Computed values

Within PET-OMat-S (machine-learned potential), rhombohedral InGaPSb (No. 160) is found to have a volume of the unit cell (hexagonal axes, 24 atoms) of 679.5 Å³.